## Sn2GeC9 (space group P3m1)
r2SCAN results
lowest optical phonon frequency at Γ (imaginary shown as negative): -76.74 cm-1

## Mn2PdTe4 (space group C2/m)
r2SCAN results
Vzz(Mn): 0.31 ×10²¹ V/m²
asymmetry parameter η of the Mn EFG tensor: 0.69
unsigned quadrupole coupling constant (QCC) of Mn: 2.45 MHz
maximum manganese nuclear quadrupole resonance (NQR) frequency: 0.683 MHz
Vzz(Pd): -0.74 ×10²¹ V/m²
asymmetry parameter η of the Pd EFG tensor: 0.35

## RbV2Br8 (space group P-1)
r2SCAN+U+rVV10 results
volume per atom: 35.4 Å³/atom

## ZrVCSi (space group P-3m1)
PBEsol results
bulk modulus B: 182 GPa

## SnP3 (space group R-3m)
r2SCAN results
shortest P–P bond length: 2.22 angstrom
minimum Sn–P interatomic distance: 2.68 angstrom

## monoclinic Ga2S3
r2SCAN results
constant-volume specific heat (Cv, 298 K): 0.469 J/(g K)

## WCo4NiSi9 (space group R3m), neutral Si vacancy (site 5 of 9), 45-atom cell, from the pure elements
PBEsol results
defect formation enthalpy ΔHf: 2.74 eV

## NaYBr4 (space group P2/m)
r2SCAN+rVV10 shifted to the HSE06 gap results
long-wavelength limit of the optical refractive index n∞: 1.81
electronic contribution to the dielectric constant: 3.29
optical constant n at 589 nm: 1.85
birefringence Δn at long wavelengths: 0.059
birefringence Δn at 589 nm: 0.067
reciprocal dispersive power: 29